Formula  Space group  Case  Theory  Remark  Result
Heusler HfCo2Ga  -  -3% [111] uniaxial strain  revTPSS  -  DOS within ~0.2 eV of EF 0.348 states/eV per atom; average electron speed at the Fermi level 3.909 10⁵ m/s; electron spin polarization in an energy window around EF 91.83 %; largest single-site spin moment (m_max) 0.607 Bohr magnetons
tetragonal Sc2BiO  P4/nmm  -  r2SCAN  -  DOS within ~0.2 eV of EF 0.444 states/eV per atom
orthorhombic Pb3CdTe4  Pmmm  -  BEEF-vdW  -  minimum optical phonon frequency ω_min at the Γ point (imaginary modes negative) -47.71 cm^-1
NaAc(CN2)2  I422  -  r2SCAN shifted to the HSE06 gap  -  direct absorption onset at α = 1 μm⁻¹ 5.02 eV; calculated absorption threshold measured from the band-gap energy 0.36 eV; direct absorption onset at α = 10 μm⁻¹ 5.37 eV; α at 589 nm (direct transitions only) 0.00 per μm; theoretical maximum power conversion efficiency of a 0.5 μm thick solar cell from direct absorption 0.0 %
orthorhombic Y2Ga3Sn  Pmm2  -  r2SCAN  -  calculated energy gap including spin-orbit interaction 0.00 eV
orthorhombic K2Co3Se4  Fmmm  -  r2SCAN  -  mh* (∥ b) 4.4 m_0; effective mass of holes in the a direction 4.8 m_0
C12H4F4I2N2  P-1  -  r2SCAN+rVV10  -  I 5p PDOS per atom integrated over occupied states 4.8; DOS-weighted average of E − E_VBM over occupied I 5p states -1.60 eV; F 2p PDOS per atom integrated over occupied states 5.2; DOS-weighted average of E − E_VBM over occupied F 2p states -6.26 eV
Pt3Sn(111) on BeO(10−10) (wurtzite structure)  -  -  r2SCAN+rVV10  this method failed a lab check: a work of adhesion's change between two substrates  interfacial cleavage energy 0.66 J/m2; work of adhesion (lesser of the work of separation and twice the metal surface energy) 0.66 J/m2; equilibrium contact angle 128 deg